Within r2SCAN+rVV10, monoclinic Cs2 Pa1 Pr2 S6 (space group #12) is found to have a Pa local moment (4f moments not included) of 0.89 μ_B.

rhombohedral Al3 Dy2 Fe14 (space group #166) was studied in r2SCAN meta-GGA, where its Dy local moment (4f moments not included) equals -0.27 μ_B and its Al local moment (4f moments not included) equals -0.14 μ_B.

Within r2SCAN meta-GGA, monoclinic Ho5 O12 Re2 (space group #12) is found to have a Re local moment (4f moments not included) of 0.23 μ_B.